Calculated properties

We ran PET-MAD-S 1.6+D3(BJ) (machine-learned potential) on Ga<sub>3</sub>Al<sub>4</sub>Sb<sub>7</sub> [No. 160] and found that its volume of the unit cell (hexagonal axes, 42 atoms) is 1209 Å³ and its volume per atom is 28.79 Å³. We ran r²SCAN on Rb<sub>3</sub>PdF<sub>5</sub> [No. 127] and found that its unit cell volume (Z = 2) is 352.4 Å³. When Al<sub>2</sub>B<sub>4</sub>N<sub>5</sub>P [No. 8] is calculated with r2SCAN+rVV10, the cell volume (Z = 2) is 245.0 Å³ and the volume per atom is 10.21 Å³. When La<sub>3</sub>AlBr<sub>3</sub> [No. 221] is calculated with r2SCAN+rVV10, the unit cell volume is 231.9 Å³ and the number of atoms in the cell is 7. When HfTiMnPd [No. 99] is calculated with MACE-MPA-0 (machine-learned potential), the cell volume V is 62.78 Å³, the number of atoms in the cell is 4 and the volume per atom is 15.69 Å³. When NaAsSe2 [Pbca] is calculated with HSE06+D3, the conventional cell volume is 1508 Å³ and the number of atoms in the cell is 64. When LaTiGe [P4/nmm] is calculated with GGA-PBEsol, the cell volume is 133.8 Å³ and the number of atoms in the cell is 6. We ran BLYP on hexagonal LiIO<sub>3</sub> and found that its volume of the conventional unit cell (Z = 2) is 149.3 Å³. When Mg<sub>3</sub>PAs [No. 25] is calculated with PBE+D3, the volume of the conventional unit cell (Z = 1) is 114.6 Å³ and the volume per atom is 22.92 Å³. We ran GGA-PBEsol on ZrVRuSi<sub>2</sub> [No. 119] and found that its unit cell volume is 151.2 Å³ and its number of atoms in the cell is 10. When Ag<sub>4</sub>Cu<sub>4</sub>Bi<sub>3</sub>Sb [No. 215] is calculated with GGA-PBEsol, the conventional cell volume is 240.5 Å³ and the number of atoms in the cell is 12. When BaSc<sub>2</sub>IrGe [No. 129] is calculated with r²SCAN, the volume of the conventional unit cell is 274.2 Å³ and the number of atoms in the cell is 10. We ran r2SCAN+rVV10 on C<sub>18</sub>H<sub>10</sub>CuN<sub>4</sub>O<sub>4</sub> [No. 2] and found that its cell volume V (74 atoms) is 728.2 Å³. When AgGaSeTe [No. 8] is calculated with PET-MAD-S 1.6 (machine-learned potential), the cell volume V (8 atoms) is 186.3 Å³ and the volume per atom is 23.29 Å³. We ran r²SCAN on CuAl [No. 166] and found that its unit-cell volume (hexagonal axes, 6 atoms) is 79.87 Å³. We ran LDA on SnGePb<sub>6</sub> [No. 111] and found that its unit cell volume is 295.4 Å³ and its number of formula units Z is 1.